{"compound": "HgZn₂Cd₂STe₄", "space_group": "P1", "system": "ordered P1 structure with 67% unlike-atom pairs", "method": "r²SCAN", "energy relative to the C2 order [meV/atom]": -0.671}